First-principles data

CoMnSSe (space group R3m) was studied in DFT (PBEsol), where its volume of the unit cell (hexagonal axes) equals 348.2 Å³ and its number of formula units Z equals 6. Within PET-MAD-S 1.6 (machine-learned potential), HfV₂H₄ (space group I4₁/a) is found to have a unit cell volume (28 atoms) of 222.3 Å³. Sn₂HfGeN₄ (space group Cm) was studied in OFR2, where its conventional cell volume (Z = 2) equals 243.3 Å³ and its volume per atom equals 15.20 Å³. Hf2NbInC (space group P4/mmm) was studied in PET-OMat-S (machine-learned potential), where its volume of the unit cell (Z = 1) equals 89.48 Å³. Within r2SCAN meta-GGA, RbSbOF₄ (space group Imma) is found to have a cell volume V of 483.6 Å³ and a number of atoms in the cell of 28. Ti₅VC₆ (space group C2/m) was studied in DFT (PBEsol), where its unit cell volume equals 233.2 Å³ and its number of formula units Z equals 2. Ba₂CuO₃ (space group Immm) was studied in DFT (PBEsol), where its unit-cell volume (12 atoms) equals 198.6 Å³. Sr₂LuWO₆ (space group C2/m) was studied in r2SCAN meta-GGA, where its unit cell volume (Z = 2) equals 271.7 Å³. PbPt2Te3 (space group P-3m1) was studied in r2SCAN+rVV10, where its volume of the unit cell (12 atoms) equals 309.0 Å³. thenardite-type Cd₂SiO₄ was studied in r2SCAN meta-GGA, where its volume of the conventional unit cell (Z = 8) equals 700.6 Å³. Within PET-OMat-S (machine-learned potential), Sn₂Si₃CGe₄ (space group Imm2) is found to have a volume of the conventional unit cell (Z = 2) of 438.7 Å³ and a volume per atom of 21.93 Å³. Within DFT (PBEsol), Au₃Cu₅Sn₈ (space group P3̄m1) is found to have a cell volume of 316.9 Å³ and a number of atoms in the cell of 16.